Ta4FeGa (space group P4/mcc)
functional: r2SCAN meta-GGA
gallium electric field gradient (V_zz): 5.19 ×10²¹ V/m²
electric field gradient asymmetry η at the gallium nucleus: 0.00
absolute value of the nuclear quadrupole coupling constant of gallium: 21.5 MHz
highest nuclear quadrupole resonance frequency of gallium: 10.7 MHz